Task: estimate the r2SCAN meta-GGA result for Sn4AgRh in No. 140.
Answer: ε_1 at 633 nm -4.0 and imaginary part of the dielectric function at 633 nm 30

Q: What does r2SCAN meta-GGA give for InAgSe2 in No. 166?
A: The ε_1 at 633 nm is 14 and the imaginary part of the dielectric function at 633 nm is 2.2.

Q: What does r²SCAN+rVV10 give for SnHgCu2Te2S2 in No. 5?
A: The ε_1 at 633 nm is 8.3 and the imaginary part of the dielectric function at 633 nm is 7.2.

Q: What does r2SCAN meta-GGA give for In2Ir2RhMgY3 in No. 38?
A: The ε_1 at 633 nm is -0.82 and the imaginary part of the dielectric function at 633 nm is 16.

Task: estimate the r2SCAN meta-GGA result for ScS in No. 194.
Answer: ε_1 at 633 nm -4.7 and imaginary part of the dielectric function at 633 nm 6.7

Q: What does r²SCAN+rVV10 give for AuPd2Cs2 in No. 166?
A: The ε_1 at 633 nm is -1.5 and the imaginary part of the dielectric function at 633 nm is 4.5.

Q: What does r2SCAN meta-GGA give for Au5Mg4Ge in No. 123?
A: The ε_1 at 633 nm is -25 and the imaginary part of the dielectric function at 633 nm is 20.

Q: What does r2SCAN meta-GGA give for Mo8W2Ta in No. 12?
A: The ε_1 at 633 nm is -0.54 and the imaginary part of the dielectric function at 633 nm is 30.

Task: estimate the r2SCAN meta-GGA result for Y4RhIr3 in P4/mmm.
Answer: ε_1 at 633 nm -8.6 and imaginary part of the dielectric function at 633 nm 10

Task: estimate the r2SCAN meta-GGA result for IrCaN in No. 131.
Answer: ε_1 at 633 nm -3.4 and imaginary part of the dielectric function at 633 nm 5.1

Task: estimate the r2SCAN meta-GGA result for Zr6Co2Ag in Immm.
Answer: ε_1 at 633 nm -2.6 and imaginary part of the dielectric function at 633 nm 21

Task: estimate the r2SCAN meta-GGA result for RuCuZnAl in Pmmm.
Answer: ε_1 at 633 nm -1.4 and imaginary part of the dielectric function at 633 nm 11

Task: estimate the r2SCAN meta-GGA result for Mg12InGa3 in P4/mmm.
Answer: ε_1 at 633 nm -29 and imaginary part of the dielectric function at 633 nm 19

Q: What does r2SCAN meta-GGA give for IrSrSiN in No. 129?
A: The ε_1 at 633 nm is 5.1 and the imaginary part of the dielectric function at 633 nm is 9.1.

Task: estimate the r2SCAN meta-GGA result for NdS in No. 225.
Answer: ε_1 at 633 nm -6.7 and imaginary part of the dielectric function at 633 nm 1.3

Q: What does r2SCAN meta-GGA give for In2Rh6C in No. 225?
A: The ε_1 at 633 nm is -7.0 and the imaginary part of the dielectric function at 633 nm is 29.

Task: estimate the r2SCAN meta-GGA result for ScHfN in P3m1.
Answer: ε_1 at 633 nm 3.5 and imaginary part of the dielectric function at 633 nm 12

Task: estimate the r2SCAN meta-GGA result for LaYAu in Amm2.
Answer: ε_1 at 633 nm -5.7 and imaginary part of the dielectric function at 633 nm 19

Q: What does r2SCAN meta-GGA give for Zn3RuY4 in No. 47?
A: The ε_1 at 633 nm is 4.9 and the imaginary part of the dielectric function at 633 nm is 17.

Q: What does r2SCAN meta-GGA give for Ga2CoLa5 in No. 55?
A: The ε_1 at 633 nm is -1.2 and the imaginary part of the dielectric function at 633 nm is 21.

Q: What does r2SCAN meta-GGA give for Ru5Al6 in Immm?
A: The ε_1 at 633 nm is -3.7 and the imaginary part of the dielectric function at 633 nm is 18.

Q: What does r2SCAN meta-GGA give for NbTa2Ti in No. 216?
A: The ε_1 at 633 nm is -2.3 and the imaginary part of the dielectric function at 633 nm is 11.

Q: What does r2SCAN meta-GGA give for AgPd12La4 in No. 229?
A: The ε_1 at 633 nm is 10 and the imaginary part of the dielectric function at 633 nm is 19.

Q: What does r2SCAN meta-GGA give for Ti12Zr6O in No. 166?
A: The ε_1 at 633 nm is -0.92 and the imaginary part of the dielectric function at 633 nm is 29.